Within r2SCAN + spin-orbit coupling, triclinic HgIn2Se3S in P1, no. 1 is found to have a valence-band spin-orbit splitting ΔSO of 0.28 eV, an energy separation of the spin-split valence bands of 0.00 meV, a linear spin-splitting coefficient for holes of 0.20 eV Å, a magnitude of the conduction-band spin splitting of 0.00 meV and a spin-splitting parameter α of the conduction band of 0.18 eV Å.
Within r2SCAN + spin-orbit coupling, tetragonal ordered Sn0.5Ge0.25Si0.25 in I-42d, no. 122 is found to have a valence-band spin-orbit splitting ΔSO of 0.36 eV, an energy separation of the spin-split valence bands of 0.00 meV and a magnitude of the conduction-band spin splitting of 0.00 meV.
Within r2SCAN + spin-orbit coupling, BaF2 in P-62m is found to have a valence-band spin-orbit splitting ΔSO of 0.15 eV, an energy separation of the spin-split valence bands of 0.00 meV and a magnitude of the conduction-band spin splitting of 0.00 meV.